Calculated properties

Compound, Symmetry, System, Theory, Remark, Defect formation energy [eV]
intermetallic Mg3ZnGa4, No. 2, "neutral Mg-on-Ga antisite, 32-atom cell, chemical potentials of the pure elements", r2SCAN meta-GGA, -, 0.14
BSiPN4, No. 146, "neutral P monovacancy, 49-atom cell, chemical potentials of the pure elements", DFT-LDA, doubtful: it includes the strain energy of another functional's geometry, 8.12
GaCuSiO4, No. 24, "neutral F in an interstitial position, 28-atom cell, chemical potentials of the pure elements", MS-PBEl, doubtful: it includes the strain energy of another functional's geometry, -1.94
intermetallic PdNiCuIn2, No. 156, "neutral Cu-on-Pd antisite (next to 3 Cu, 5 In and 3 Ni), 30-atom cell, chemical potentials of the pure elements", r2SCAN meta-GGA, -, 0.77
kyanite (Al2SiO5), P-1, "neutral O vacancy, site 2i at 0.03 0.29 0.05, O-rich", r2SCAN meta-GGA, -, 6.42
potassium lithium copper chloride (KLiCu2Cl4), No. 23, "neutral Cl monovacancy, 32-atom cell, chemical potentials of the pure elements", r2SCAN+D3(BJ), -, 4.39
Zn2Ca3As2Se2, No. 166, "neutral Se monovacancy, selenium-rich environment", r2SCAN+rVV10, -, 5.17
Rb2SeF4Br2, No. 139, "neutral Se self-interstitial, 36-atom cell, chemical potentials of the pure elements", GGA-PBEsol, -, 1.17
lithium barium niobium nitride (Li3Ba2NbN4), No. 15, "neutral Nb monovacancy, 60-atom cell, chemical potentials of the pure elements", r2SCAN+D3(BJ), doubtful: a label or description may not fit the structure that was computed, 11.19
intermetallic PrZn11, No. 141, "neutral Zn monovacancy, Wyckoff position 8d at (0, 0, 0.5), in the Zn-rich limit", r2SCAN meta-GGA, -, 0.55
intermetallic Mo3Rh5, No. 38, "neutral Rh monovacancy (site 3 of 3), in the rhodium-rich limit, using a cell of 32 atoms", r2SCAN+rVV10, -, 3.18
intermetallic Y3ZrIr8, No. 8, "neutral Ir monovacancy (site 2 of 4), 36-atom cell, chemical potentials of the pure elements", GGA-PBEsol, -, 2.39
TiMoSe3Te, P3m1, "neutral Te-on-Se antisite (site 3 of 3), 24-atom cell, from the pure elements", r2SCAN+D3(BJ), -, 0.79
NbTi3C2N2, No. 65, "neutral N-on-C antisite, 32-atom cell, chemical potentials of the pure elements", r2SCAN meta-GGA, -, -1.45
intermetallic Zr4MoIn3, No. 123, "neutral In monovacancy (13-fold site), 32-atom cell, chemical potentials of the pure elements", PET-MAD-S 1.6 (machine-learned potential), -, 1.85
Sb4O5Br2, No. 14, "neutral Br monovacancy, 44-atom cell, chemical potentials of the pure elements", DFT-LDA, doubtful: it includes the strain energy of another functional's geometry, 3.30
intermetallic LaPdIn4, No. 63, "neutral La monovacancy, lanthanum-rich environment", r2SCAN meta-GGA, -, 2.96
sodium scandium selenide (NaScSe2), No. 166, "neutral Se monovacancy, selenium-rich environment", r2SCAN meta-GGA, -, 4.56
potassium tantalum tin oxide (K2TaSnO6), No. 225, "neutral Sn-on-K antisite, 30-atom cell, chemical potentials of the pure elements", MACE-MPA-0 (machine-learned potential), -, -1.47
Zr4AlC2Sb, P-6m2, "neutral C vacancy, 32-atom cell, from the pure elements", HSE06 hybrid DFT, doubtful: it includes the strain energy of another functional's geometry, 3.17
full-Heusler MnCo2Ge, -, "neutral Co monovacancy, cobalt-rich environment", r2SCAN meta-GGA, -, 1.17
gallium aluminum antimonide (GaAl3Sb4), No. 6, "neutral Ga monovacancy, 32-atom cell, chemical potentials of the pure elements", DFT-LDA, doubtful: it includes the strain energy of another functional's geometry, 2.61
molybdenum cobalt silicide (MoCo3Si4), No. 146, "neutral Mo-on-Si antisite (next to 6 Co, 1 Mo and 6 Si), 32-atom cell, chemical potentials of the pure elements", GGA-PBEsol, -, 2.00
intermetallic TiTa2Ru6Al3, No. 164, "neutral Ru monovacancy (next to 4 Al, 1 Ta and 3 Ti), 36-atom cell, chemical potentials of the pure elements", HSE06 hybrid DFT, doubtful: it includes the strain energy of another functional's geometry, 3.49
intermetallic Y3ZnGa2, No. 164, "neutral Y-on-Zn antisite, 36-atom cell, chemical potentials of the pure elements", MACE-MPA-0 (machine-learned potential), -, 1.39
titanium aluminum carbide (Ti3AlC4), No. 221, "neutral C monovacancy, carbon-rich environment, lattice site 3d at (x, y, z) = (0.5, 0, 0)", r2SCAN meta-GGA, -, -1.74
Al3CuNiPdZr3, No. 174, "neutral Zr self-interstitial, 27-atom cell, chemical potentials of the pure elements", HSE06 hybrid DFT, doubtful: it includes the strain energy of another functional's geometry, 4.95
In7As5Sb2, No. 71, "neutral Sb monovacancy, 28-atom cell, chemical potentials of the pure elements", HSE06 hybrid DFT, doubtful: it includes the strain energy of another functional's geometry, -0.14
iridium platinum germanide (Ir3PtGe4), No. 6, "neutral Ge self-interstitial, 32-atom cell, chemical potentials of the pure elements", vdW-DF-C09, doubtful: it includes the strain energy of another functional's geometry, 3.19
Mg2Sr2Li2SiTe3, No. 164, "neutral Te monovacancy, tellurium-rich environment", r2SCAN meta-GGA, -, 4.36
Zr8C4O, No. 115, "neutral Zr self-interstitial, 26-atom cell, chemical potentials of the pure elements", r2SCAN+rVV10, -, 5.23
tantalum tungsten aluminum carbide (Ta5WAl2C4), No. 164, "neutral Ta monovacancy (site 3 of 3), 48-atom cell, chemical potentials of the pure elements", vdW-DF-cx, doubtful: it includes the strain energy of another functional's geometry, 5.14